DFT results

Sc5Te8 (C2/m) by DFT (r2SCAN) => unit cell volume 801.1 Å³, number of formula units Z 2
Al₇P₆As (Cm) by DFT-PBEsol => unit cell volume (28 atoms) 581.9 Å³
Rb₂Sn₂SbP (P3m1) by r²SCAN+rVV10 => unit cell volume 207.1 Å³, number of atoms in the cell 6
CdSb₂O₆ (P3̄1m) by DFT (r2SCAN) => unit cell volume (9 atoms) 115.6 Å³
K₂AuBrCl₃ (Amm2) by hybrid DFT (HSE06) => unit cell volume 446.1 Å³, number of atoms in the cell 14, volume per atom 31.87 Å³
In4SiGeS2Te4 (Amm2) by PET-OMAD-S (machine-learned potential) => unit cell volume (24 atoms) 606.4 Å³
Rh₂Ni₃ (Immm) by HSE03 (remark: doubtful: the cell isn't fully relaxed) => unit cell volume 124.5 Å³, number of atoms in the cell 10, volume per atom 12.45 Å³
LaCu₂O₄ (C2/c) by DFT (r2SCAN) => unit cell volume (28 atoms) 336.6 Å³
Pt by DFT (LDA) => unit cell volume (4 atoms) 58.81 Å³, volume per atom 14.70 Å³
Pt4Cu (I4/m) by r²SCAN+SOC => unit cell volume (Z = 2) 146.2 Å³
Nb2WMo3 (Cmm2) by SevenNet-l3i5 (machine-learned potential) => unit cell volume (12 atoms) 199.3 Å³
Al₂NP (P3m1) by vdW-DF3-opt1 => unit cell volume (4 atoms) 60.67 Å³
Y₂AlGaO₄S₂ (I4mm) by WC => unit cell volume 300.4 Å³, number of formula units Z 2
Lu₅Sn₃ (P6₃/mcm) by hybrid DFT (HSE06) => unit cell volume (16 atoms) 424.8 Å³
LiPH₂Se₂ (C2/m) by r²SCAN+D4 => unit cell volume (Z = 4) 441.1 Å³, volume per atom 18.38 Å³
LiBeH₃ (C2) by DFT (r2SCAN) => unit cell volume (Z = 4) 181.8 Å³
BiTe2 (C2/m) by rVV10 => unit cell volume (Z = 8) 874.0 Å³, volume per atom 36.41 Å³
Ba (Im-3m) by hybrid DFT (HSE06) => unit cell volume 133.6 Å³, number of atoms in the cell 2
NpB₄ (P4/mbm) by DFT (r2SCAN) => unit cell volume (20 atoms) 206.2 Å³
NbZr2CN2 (P3m1) by DFT (r2SCAN) => unit cell volume (Z = 1) 71.17 Å³
PtNiAl₃ (P3m1) by DFT-PBEsol => unit cell volume 73.70 Å³, number of atoms in the cell 5, volume per atom 14.74 Å³
Rb₃AcNb₂O₈ (P3̄m1) by DFT (r2SCAN) => unit cell volume 288.5 Å³, number of atoms in the cell 14
FeSi-type PdGa by PET-OMat (a learned potential that was trained on PBE), at its own relaxed structure and not DFT's => unit cell volume 122.1 Å³, number of formula units Z 4
KH7C3O3 (C2/m) by r²SCAN+rVV10 => unit cell volume (56 atoms) 477.7 Å³